Computed values

HfMoSn<sub>2</sub>S<sub>8</sub> in C2/m, No. 12 / vdW-DF3-opt2 / atomic volume 22.5 A^3/atom
CuAu<sub>2</sub>F<sub>8</sub> in P-1, No. 2 / r²SCAN+rVV10 / atomic volume 13.2 A^3/atom